First-principles data

With HSE06 hybrid DFT, we obtain for MgLaPd2Si (space group I-4m2, no. 119) a conventional cell volume of 198.1 Å³, a number of formula units Z of 2 and a volume per atom of 19.81 Å³.